| compound | symmetry | method | result |
|---|---|---|---|
| MnV$_{4}$Ti | C2/m, #12 | DFT-r2SCAN | electric field gradient V$_{zz}$ at Ti 1.64 ×10²¹ V/m²; asymmetry parameter of the electric field gradient at Ti 0.98; size of the Ti NMR quadrupolar coupling C$_{Q}$ 9.78 MHz; highest NQR transition frequency for Ti 1.88 MHz; electric field gradient V$_{zz}$ at Mn 0.49 ×10²¹ V/m²; asymmetry parameter of the electric field gradient at Mn 0.13 |
| AgMg$_{2}$La | Cmcm, #63 | DFT-r2SCAN | electric field gradient V$_{zz}$ at La -5.65 ×10²¹ V/m²; asymmetry parameter of the electric field gradient at La 0.65; size of the La NMR quadrupolar coupling C$_{Q}$ 28.2 MHz; highest NQR transition frequency for La 5.77 MHz; electric field gradient V$_{zz}$ at Mg -0.53 ×10²¹ V/m²; asymmetry parameter of the electric field gradient at Mg 0.65 |
| Hf$_{3}$CP | Cmcm, #63 | DFT-r2SCAN | electric field gradient V$_{zz}$ at C -0.57 ×10²¹ V/m²; asymmetry parameter of the electric field gradient at C 0.37; electric field gradient V$_{zz}$ at P -3.18 ×10²¹ V/m²; asymmetry parameter of the electric field gradient at P 0.42 |
| Ni$_{9}$SrP$_{5}$ | P6$_{3}$/mmc, #194 | DFT-r2SCAN | electric field gradient V$_{zz}$ at Sr -1.03 ×10²¹ V/m²; asymmetry parameter of the electric field gradient at Sr 0.00; size of the Sr NMR quadrupolar coupling C$_{Q}$ 7.63 MHz; highest NQR transition frequency for Sr 1.27 MHz |
| La2OSe2 | Cmc21 | r2SCAN+rVV10 | electric field gradient V$_{zz}$ at O 2.45 ×10²¹ V/m²; asymmetry parameter of the electric field gradient at O 0.29; size of the O NMR quadrupolar coupling C$_{Q}$ 1.52 MHz; highest NQR transition frequency for O 0.448 MHz |
| Y$_{4}$Sb$_{2}$AsSe | P2/m, #10 | r2SCAN+rVV10 | electric field gradient V$_{zz}$ at As -1.60 ×10²¹ V/m²; asymmetry parameter of the electric field gradient at As 0.81; size of the As NMR quadrupolar coupling C$_{Q}$ 12.0 MHz; highest NQR transition frequency for As 6.63 MHz; electric field gradient V$_{zz}$ at Se -2.40 ×10²¹ V/m²; asymmetry parameter of the electric field gradient at Se 0.63 |
| Y$_{5}$As$_{2}$O$_{10}$Cl | C2/m, #12 | DFT-r2SCAN | electric field gradient V$_{zz}$ at As -25.3 ×10²¹ V/m²; asymmetry parameter of the electric field gradient at As 0.18; size of the As NMR quadrupolar coupling C$_{Q}$ 190 MHz; highest NQR transition frequency for As 95.6 MHz; electric field gradient V$_{zz}$ at Cl 4.37 ×10²¹ V/m²; asymmetry parameter of the electric field gradient at Cl 0.56 |
| C$_{14}$H$_{15}$NO$_{2}$S | P$\bar{1}$, #2 | r2SCAN+rVV10 | electric field gradient V$_{zz}$ at N -9.94 ×10²¹ V/m²; asymmetry parameter of the electric field gradient at N 0.30; size of the N NMR quadrupolar coupling C$_{Q}$ 4.91 MHz; highest NQR transition frequency for N 4.06 MHz; electric field gradient V$_{zz}$ at S 3.25 ×10²¹ V/m²; asymmetry parameter of the electric field gradient at S 0.38 |
| HfNTe | Pmmn | r2SCAN+rVV10 | electric field gradient V$_{zz}$ at Hf 18.0 ×10²¹ V/m²; asymmetry parameter of the electric field gradient at Hf 0.74; size of the Hf NMR quadrupolar coupling C$_{Q}$ 1467 MHz; highest NQR transition frequency for Hf 296 MHz; electric field gradient V$_{zz}$ at N 0.78 ×10²¹ V/m²; asymmetry parameter of the electric field gradient at N 0.91 |
| Rb$_{2}$SeBr$_{6}$ | Fm$\bar{3}$m, #225 | r2SCAN+rVV10 | electric field gradient V$_{zz}$ at Rb 0.00 ×10²¹ V/m²; electric field gradient V$_{zz}$ at Se 0.00 ×10²¹ V/m²; electric field gradient V$_{zz}$ at Br 47.0 ×10²¹ V/m²; asymmetry parameter of the electric field gradient at Br 0.00; size of the Br NMR quadrupolar coupling C$_{Q}$ 351 MHz; highest NQR transition frequency for Br 175 MHz |
| GaAuHf$_{6}$ | Pm$\bar{3}$, #200 | DFT-r2SCAN | electric field gradient V$_{zz}$ at Hf 21.5 ×10²¹ V/m²; asymmetry parameter of the electric field gradient at Hf 0.58; size of the Hf NMR quadrupolar coupling C$_{Q}$ 1752 MHz; highest NQR transition frequency for Hf 362 MHz; electric field gradient V$_{zz}$ at Au 0.00 ×10²¹ V/m²; electric field gradient V$_{zz}$ at Ga 0.00 ×10²¹ V/m² |
| PbMgSn2Cl8 | P2/m | r2SCAN+rVV10 | electric field gradient V$_{zz}$ at Sn -1.37 ×10²¹ V/m²; asymmetry parameter of the electric field gradient at Sn 0.96 |
| Nb$_{14}$TaSb | P4/mmm, #123 | DFT-r2SCAN | electric field gradient V$_{zz}$ at Ta -4.96 ×10²¹ V/m²; asymmetry parameter of the electric field gradient at Ta 0.00; size of the Ta NMR quadrupolar coupling C$_{Q}$ 380 MHz; highest NQR transition frequency for Ta 81.5 MHz; electric field gradient V$_{zz}$ at Sb -0.49 ×10²¹ V/m²; asymmetry parameter of the electric field gradient at Sb 0.00 |
| AgK$_{2}$GeBr$_{6}$ | P2$_{1}$/c, #14 | r2SCAN+rVV10 | electric field gradient V$_{zz}$ at K -0.49 ×10²¹ V/m²; asymmetry parameter of the electric field gradient at K 0.95; size of the K NMR quadrupolar coupling C$_{Q}$ 0.721 MHz; highest NQR transition frequency for K 0.412 MHz; electric field gradient V$_{zz}$ at Ag 0.40 ×10²¹ V/m²; asymmetry parameter of the electric field gradient at Ag 0.69 |
| CoRhPd2As2 | P-4m2 | DFT-r2SCAN | electric field gradient V$_{zz}$ at Co -0.87 ×10²¹ V/m²; asymmetry parameter of the electric field gradient at Co 0.00; size of the Co NMR quadrupolar coupling C$_{Q}$ 8.87 MHz; highest NQR transition frequency for Co 1.90 MHz; electric field gradient V$_{zz}$ at Rh 1.30 ×10²¹ V/m²; asymmetry parameter of the electric field gradient at Rh 0.00 |
| WNiIr2 | I4/mmm | DFT-r2SCAN | electric field gradient V$_{zz}$ at W -6.80 ×10²¹ V/m²; asymmetry parameter of the electric field gradient at W 0.00; electric field gradient V$_{zz}$ at Ni -0.90 ×10²¹ V/m²; asymmetry parameter of the electric field gradient at Ni 0.00; size of the Ni NMR quadrupolar coupling C$_{Q}$ 3.53 MHz; highest NQR transition frequency for Ni 1.77 MHz |
| Cr$_{3}$CoLi$_{4}$O$_{8}$ | P2/m, #10 | r2SCAN+U | electric field gradient V$_{zz}$ at Co -0.28 ×10²¹ V/m²; asymmetry parameter of the electric field gradient at Co 0.13; size of the Co NMR quadrupolar coupling C$_{Q}$ 2.89 MHz; highest NQR transition frequency for Co 0.618 MHz |
| AlY$_{2}$SiC | P2$_{1}$/m, #11 | DFT-r2SCAN | electric field gradient V$_{zz}$ at Al -3.92 ×10²¹ V/m²; asymmetry parameter of the electric field gradient at Al 0.77; size of the Al NMR quadrupolar coupling C$_{Q}$ 13.9 MHz; highest NQR transition frequency for Al 3.82 MHz; electric field gradient V$_{zz}$ at Si -1.22 ×10²¹ V/m²; asymmetry parameter of the electric field gradient at Si 0.36 |
| NiCrSe4 | P2/m | r2SCAN+rVV10 | electric field gradient V$_{zz}$ at Ni 1.79 ×10²¹ V/m²; asymmetry parameter of the electric field gradient at Ni 0.07; size of the Ni NMR quadrupolar coupling C$_{Q}$ 7.02 MHz; highest NQR transition frequency for Ni 3.51 MHz; electric field gradient V$_{zz}$ at Cr 0.98 ×10²¹ V/m²; asymmetry parameter of the electric field gradient at Cr 0.07 |
| Ru$_{6}$V$_{5}$Mg | Immm, #71 | DFT-r2SCAN | electric field gradient V$_{zz}$ at Mg -0.15 ×10²¹ V/m²; asymmetry parameter of the electric field gradient at Mg 0.07; size of the Mg NMR quadrupolar coupling C$_{Q}$ 0.712 MHz; highest NQR transition frequency for Mg 0.213 MHz |
| cubic perovskite strontium nickelate | - | r2SCAN+U | electric field gradient V$_{zz}$ at Sr 0.00 ×10²¹ V/m²; electric field gradient V$_{zz}$ at Ni 0.00 ×10²¹ V/m²; electric field gradient V$_{zz}$ at O 14.7 ×10²¹ V/m²; asymmetry parameter of the electric field gradient at O 0.00; size of the O NMR quadrupolar coupling C$_{Q}$ 9.12 MHz; highest NQR transition frequency for O 2.74 MHz |
| RbGaUCl6 | P-31c | r2SCAN+U | electric field gradient V$_{zz}$ at Rb 0.50 ×10²¹ V/m²; asymmetry parameter of the electric field gradient at Rb 0.00; size of the Rb NMR quadrupolar coupling C$_{Q}$ 1.63 MHz; highest NQR transition frequency for Rb 0.813 MHz; electric field gradient V$_{zz}$ at Ga 0.69 ×10²¹ V/m²; asymmetry parameter of the electric field gradient at Ga 0.00 |
| Au$_{2}$Sr$_{2}$Ge | C2/m, #12 | DFT-r2SCAN | electric field gradient V$_{zz}$ at Ge -5.84 ×10²¹ V/m²; asymmetry parameter of the electric field gradient at Ge 0.52; size of the Ge NMR quadrupolar coupling C$_{Q}$ 27.7 MHz; highest NQR transition frequency for Ge 4.51 MHz |
| Zn$_{3}$AgMg$_{2}$ | R$\bar{3}$m, #166 | DFT-r2SCAN | electric field gradient V$_{zz}$ at Zn -3.00 ×10²¹ V/m²; asymmetry parameter of the electric field gradient at Zn 0.02; size of the Zn NMR quadrupolar coupling C$_{Q}$ 8.85 MHz; highest NQR transition frequency for Zn 2.65 MHz |
| Sc2Zn6Ge3 | P-62m | DFT-r2SCAN | electric field gradient V$_{zz}$ at Sc -1.39 ×10²¹ V/m²; asymmetry parameter of the electric field gradient at Sc 0.00; size of the Sc NMR quadrupolar coupling C$_{Q}$ 7.42 MHz; highest NQR transition frequency for Sc 1.59 MHz; electric field gradient V$_{zz}$ at Ge -2.49 ×10²¹ V/m²; asymmetry parameter of the electric field gradient at Ge 0.49 |
| Ag2UO2F4 | C2/m | DFT-r2SCAN | electric field gradient V$_{zz}$ at Ag -5.54 ×10²¹ V/m²; asymmetry parameter of the electric field gradient at Ag 0.03; electric field gradient V$_{zz}$ at U -93.1 ×10²¹ V/m²; asymmetry parameter of the electric field gradient at U 0.51; electric field gradient V$_{zz}$ at O 2.59 ×10²¹ V/m²; asymmetry parameter of the electric field gradient at O 0.69 |
| MgBa$_{3}$Si$_{2}$O$_{8}$ | P$\bar{3}$, #147 | DFT-r2SCAN | electric field gradient V$_{zz}$ at Si -2.30 ×10²¹ V/m²; asymmetry parameter of the electric field gradient at Si 0.22 |
| UYTl$_{2}$Se$_{4}$ | P2/m, #10 | r2SCAN+rVV10 | electric field gradient V$_{zz}$ at Y 0.89 ×10²¹ V/m²; asymmetry parameter of the electric field gradient at Y 0.20 |
| Suzuki-type VLi$_{6}$Cl$_{8}$ | - | r2SCAN+U | electric field gradient V$_{zz}$ at Li 0.007 ×10²¹ V/m²; asymmetry parameter of the electric field gradient at Li 0.34; size of the Li NMR quadrupolar coupling C$_{Q}$ 0.0064 MHz; highest NQR transition frequency for Li 0.0033 MHz; electric field gradient V$_{zz}$ at V 0.00 ×10²¹ V/m² |
| Sr$_{3}$Ge$_{2}$As$_{4}$ | C2/c, #15 | r2SCAN+rVV10 | electric field gradient V$_{zz}$ at Ge -5.67 ×10²¹ V/m²; asymmetry parameter of the electric field gradient at Ge 0.64; size of the Ge NMR quadrupolar coupling C$_{Q}$ 26.9 MHz; highest NQR transition frequency for Ge 4.32 MHz |
| Ga$_{3}$Ni$_{4}$Ca$_{2}$Ge | P$\bar{4}$m2, #115 | DFT-r2SCAN | electric field gradient V$_{zz}$ at Ca 0.62 ×10²¹ V/m²; asymmetry parameter of the electric field gradient at Ca 0.62; size of the Ca NMR quadrupolar coupling C$_{Q}$ 0.611 MHz; highest NQR transition frequency for Ca 0.126 MHz; electric field gradient V$_{zz}$ at Ge -5.64 ×10²¹ V/m²; asymmetry parameter of the electric field gradient at Ge 0.00 |
| Ni$_{9}$MoSc$_{2}$ | P4/mmm, #123 | DFT-r2SCAN | electric field gradient V$_{zz}$ at Sc -0.08 ×10²¹ V/m²; asymmetry parameter of the electric field gradient at Sc 0.00; size of the Sc NMR quadrupolar coupling C$_{Q}$ 0.449 MHz; highest NQR transition frequency for Sc 0.096 MHz; electric field gradient V$_{zz}$ at Mo 2.16 ×10²¹ V/m²; asymmetry parameter of the electric field gradient at Mo 0.00 |